First-principles data

| crystal | space group | functional | result |
|---|---|---|---|
| Bi3KO4I2 | Cm, monoclinic | HSE06 | volume of the conventional unit cell 458.4 Å³; number of atoms in the cell 20 |
| GdB12H12 | Cc | r2SCAN | volume of the conventional unit cell 916.0 Å³; number of atoms in the cell 100 |
| Rh3Cu3Al2 | R-3m | PBE | volume of the conventional unit cell (hexagonal axes, 24 atoms) 327.4 Å³ |
| Ni-Au-Ag-In compound NiAuAgIn2 | P3m1, trigonal | HSE06 | volume of the conventional unit cell 95.78 Å³; number of atoms in the cell 5 |
| sodium beryllium hydride (Na2BeH4) | P-3m1, trigonal | r2SCAN | volume of the conventional unit cell 153.6 Å³; number of formula units Z 2 |
| BaZrN2 | I-42d | optB86b-vdW | volume of the conventional unit cell (16 atoms) 306.0 Å³ |
| Ge7Sn3 | Imm2, orthorhombic | PBEsol | volume of the conventional unit cell 525.7 Å³; number of formula units Z 2; volume per atom 26.28 Å³ |
| Rh-Ag compound RhAg8 | I4/mmm, tetragonal | PBEsol | volume of the conventional unit cell (Z = 2) 292.9 Å³; volume per atom 16.27 Å³ |
| Sc-Ti-Cu compound ScTiCu4 | P4/mmm, tetragonal | PBEsol | volume of the conventional unit cell 82.64 Å³; number of formula units Z 1; volume per atom 13.77 Å³ |
| lead zinc mercury sulfide (PbZn2HgS4) | I-42m, tetragonal | PBEsol | volume of the conventional unit cell 382.2 Å³; number of formula units Z 2 |
| Ta-Pd compound Ta5Pd | P-1, triclinic | r²SCAN+SOC | volume of the conventional unit cell 104.8 Å³; number of formula units Z 1 |
| Li8AsCl5 | P-6m2, hexagonal | r²SCAN+rVV10 | volume of the conventional unit cell 263.1 Å³; number of atoms in the cell 14 |
| rubidium auride | Pm-3m, cubic | r2SCAN | volume of the conventional unit cell (Z = 1) 68.93 Å³ |
| Fe-Ga-Al compound Fe5GaAl2 | I4/mmm, tetragonal | r2SCAN | volume of the conventional unit cell (Z = 2) 200.6 Å³; volume per atom 12.54 Å³ |
| cadmium zinc sulfide (CdZnS2) | P3m1, trigonal | PBEsol | volume of the conventional unit cell 350.9 Å³; number of formula units Z 4 |
| SrCaMgAsP | Cmc21 | optB88-vdW | volume of the conventional unit cell 510.8 Å³; number of formula units Z 4 |
| spinel tin nitride | Fd-3m, cubic | LDA | volume of the conventional unit cell 714.0 Å³; number of formula units Z 8 |
| Pb-Bi compound Pb2Bi | P6/mmm, hexagonal | PBE | volume of the conventional unit cell 96.08 Å³; number of formula units Z 1; volume per atom 32.03 Å³ |
| α-uranium | - | r2SCAN | volume of the conventional unit cell 78.40 Å³; number of atoms in the cell 4; volume per atom 19.60 Å³ |
| Sc-Pt-In compound Sc2Pt2In | Immm, orthorhombic | r2SCAN | volume of the conventional unit cell 193.0 Å³; number of atoms in the cell 10 |
| rock-salt RbF | Fm-3m | PBE | volume of the conventional unit cell 189.2 Å³; number of formula units Z 4 |
| holmium terbium nickel boride (HoTb2Ni7B2) | P63/mmc, hexagonal | PBE | volume of the conventional unit cell (24 atoms) 318.5 Å³; volume per atom 13.27 Å³ |
| NbAsO5 | P4/n | PBEsol | volume of the conventional unit cell (14 atoms) 176.2 Å³; volume per atom 12.59 Å³ |
| La2C2O | C2/c | SevenNet-l3i5 (machine-learned potential) | volume of the conventional unit cell 378.3 Å³; number of atoms in the cell 20 |
| barium cadmium arsenide (Ba2CdAs2) | Ibam, orthorhombic | r²SCAN+rVV10 | volume of the conventional unit cell 646.2 Å³; number of atoms in the cell 20; volume per atom 32.31 Å³ |
| InZnAsSe | R3m, rhombohedral | PBEsol | volume of the conventional unit cell (hexagonal axes, Z = 3) 306.1 Å³ |
| calcium magnesium silicide (CaMg2Si3) | P6/mmm, hexagonal | PBEsol | volume of the conventional unit cell (Z = 1) 116.9 Å³ |
| Ca-La-Zn compound CaLa3Zn2 | P4/mmm, tetragonal | r2SCAN | volume of the conventional unit cell 188.1 Å³; number of atoms in the cell 6 |
| BeSbBr4 | P-42c, tetragonal | r²SCAN+rVV10 | volume of the conventional unit cell (Z = 2) 351.0 Å³ |
| CsOH·2H2O | I4mm, tetragonal | r2SCAN | volume of the conventional unit cell 200.2 Å³; number of atoms in the cell 18 |
| Mg4N | Pm-3m | PBE+D2 | volume of the conventional unit cell 80.59 Å³; number of atoms in the cell 5; volume per atom 16.12 Å³ |
| Ag-Cu-Al compound AgCu2Al | I4/mmm, tetragonal | PBEsol | volume of the conventional unit cell (8 atoms) 107.2 Å³; volume per atom 13.40 Å³ |